| Crystal | Space group | Theory | Result |
|---|---|---|---|
| Fe2O(NO3)4 | Fdd2, #43 | r²SCAN+U+rVV10 | unit cell volume (Z = 8) 1877 Å³; volume per atom 12.35 Å³ |
| Co3In2B2 | Cmmm, #65 | r²SCAN | volume of the conventional unit cell (Z = 2) 166.4 Å³; volume per atom 11.88 Å³ |
| TiNi2As2 | P-3m1, #164 | LDA | cell volume (5 atoms) 71.62 Å³ |
| Sc3IrZn2 | P4/mmm, #123 | LDA | unit cell volume (Z = 1) 99.46 Å³ |
| Li7Co8AuC32O32 | R3m, #160 | r²SCAN | cell volume V (hexagonal axes, Z = 3) 4130 Å³ |
| MgZr3C | Pm-3m, #221 | HSE06 | unit cell volume 96.02 Å³; number of atoms in the cell 5 |
| Pd6Ge2P | P-6 | r²SCAN | volume of the unit cell 133.4 Å³; number of atoms in the cell 9 |
| PbAcO2Cl | I4mm, #107 | r²SCAN+rVV10 | unit-cell volume (10 atoms) 214.5 Å³; volume per atom 21.45 Å³ |
| NaAlPH | P63mc | CAM-B3LYP | unit cell volume (Z = 2) 139.1 Å³; volume per atom 17.38 Å³ |
| Y2ZnPt3 | R-3m, #166 | HSE06 | volume of the conventional unit cell (hexagonal axes, 18 atoms) 331.9 Å³; volume per atom 18.44 Å³ |
| HfSe2 | P-3m1, #164 | HSE06+D3 | unit cell volume 71.10 Å³; number of formula units Z 1; volume per atom 23.70 Å³ |
| ZrTa2MoSi2 | Fmm2, #42 | r²SCAN | conventional cell volume (Z = 4) 393.1 Å³ |